{"formula": "L12 Pt₃Cr", "xc": "HSE06", "unit cell volume [Å³]": 59.64, "number of formula units Z": 1}
{"formula": "AgHg2GaS4", "sg": "I-42m", "xc": "PBEsol", "unit cell volume [Å³]": 373.8, "number of formula units Z": 2}
{"formula": "VFe2", "sg": "Fd-3m", "xc": "PBEsol", "remark": "doubtful", "unit cell volume (24 atoms) [Å³]": 269.2}
{"formula": "MgSiAs₂ (magnesium silicon arsenide)", "sg": "Pna2₁", "xc": "LDA", "unit cell volume (16 atoms) [Å³]": 369.5}
{"formula": "Ag2CuAl5", "sg": "Cmmm", "xc": "PBEsol", "unit cell volume [Å³]": 249.4, "number of formula units Z": 2, "volume per atom [Å³]": 15.59}
{"formula": "EuSi₂ (europium disilicide)", "sg": "P4₁32", "xc": "MACE-MPA-0 (machine-learned potential)", "unit cell volume [Å³]": 263.5, "number of formula units Z": 4}
{"formula": "Mg2Sb2S4BrCl", "sg": "Cm", "xc": "r²SCAN", "unit cell volume [Å³]": 467.0, "number of formula units Z": 2, "volume per atom [Å³]": 23.35}
{"formula": "SrN₃Cl", "sg": "P2₁/m", "xc": "r²SCAN", "unit cell volume [Å³]": 169.9, "number of atoms in the cell": 10}
{"formula": "B2 MnPd", "sg": "Pm-3m", "xc": "HSE03", "remark": "not the ground state", "unit cell volume [Å³]": 31.34, "number of atoms in the cell": 2, "volume per atom [Å³]": 15.67}
{"formula": "hcp iron", "sg": "P6₃/mmc", "xc": "HISS", "unit cell volume (2 atoms) [Å³]": 18.72, "volume per atom [Å³]": 9.361}
{"formula": "NaTlIn2Cl4", "sg": "P2/m", "xc": "r²SCAN", "unit cell volume [Å³]": 242.2, "number of formula units Z": 1}
{"formula": "Li2HoSi2", "sg": "I4/mmm", "xc": "r²SCAN", "unit cell volume [Å³]": 178.3, "number of formula units Z": 2}